Computed values

| Compound | Symmetry | Functional | Remark | Migration barrier for O by vacancies in all three directions, by HSE06 [eV] |
|---|---|---|---|---|
| ZrGe2O6 | P-31m, No. 162 | HSE06 (on a learned potential's structures, which DFT didn't relax again where its forces were small, with any size correction from that potential's own relaxations, and in HSE06's lattice) | here with no correction for the supercell's size | 2.09 |